Computed values

In2SiO [I-42d]
functional: r2SCAN
unit-cell volume (Z = 4): 339.8 Å³

Ag1 Cs1 Se4 [P2_12_12_1]
functional: r²SCAN+rVV10
unit-cell volume (Z = 4): 720.0 Å³

HfNbMnFe3 [R3m]
functional: r2SCAN
unit-cell volume (hexagonal axes, 18 atoms): 256.5 Å³

Br1 I5 Ti2 [Cm]
functional: r²SCAN+rVV10
unit-cell volume: 562.1 Å³
number of formula units Z: 2

As4 Ga3 In2 N1 [R3m]
functional: r²SCAN+rVV10
unit-cell volume (hexagonal axes, Z = 3): 672.9 Å³

Cs2 I6 Pb1 Sn1 [P312]
functional: HSE06
unit-cell volume: 535.9 Å³
number of formula units Z: 1

Cu4 Er3 Si4 [Immm]
functional: PBE
unit-cell volume: 364.5 Å³
number of atoms in the cell: 22

C10H5ClO3 [P-1]
functional: r²SCAN+D3(BJ)
unit-cell volume: 405.2 Å³
number of atoms in the cell: 38
volume per atom: 10.66 Å³

N1 Ru1 Sc1 [P4_2/mmc]
functional: r2SCAN
unit-cell volume (6 atoms): 82.44 Å³

Pt3 S8 Sn1 [C2/m]
functional: rev-vdW-DF2
unit-cell volume: 469.0 Å³
number of formula units Z: 2

As4 Ga3 In2 Sb1 [R3m]
functional: r2SCAN
unit-cell volume (hexagonal axes): 788.0 Å³
number of formula units Z: 3

ZrSi5C6 [R3]
functional: PBE
unit-cell volume (hexagonal axes, Z = 3): 407.9 Å³

Al1 B12 Sc3 Zn2 [P6/mmm]
functional: r2SCAN
unit-cell volume: 169.0 Å³
number of formula units Z: 1

Cd1 Hg1 Li2 S4 Tl2 [P-4m2]
functional: r2SCAN
unit-cell volume: 232.7 Å³
number of atoms in the cell: 10

Cd1 O3 Zn2 [Cmc2_1]
functional: MACE-MPA-0 (machine-learned potential)
unit-cell volume (Z = 4): 329.3 Å³

Si6Sn2CGe3 [Fmm2]
functional: HSE06
unit-cell volume (Z = 4): 1037 Å³